First-principles data

| Crystal | Space group | Functional | Energy above hull [meV/atom] | Cohesive energy [eV/atom] | States at Fermi level [per eV per atom] | Unenhanced Sommerfeld coefficient [mJ/(mol K²)] | Density [g/cm³] |
|---|---|---|---|---|---|---|---|
| orthorhombic ScRuGe2 | #55 | r2SCAN meta-GGA | 0.0 | 5.21 | 0.43 | 4.08 | 7.41 |
| orthorhombic BaMg5Cu2 | #71 | r2SCAN meta-GGA | 50 | 2.35 | 0.68 | 12.88 | 3.38 |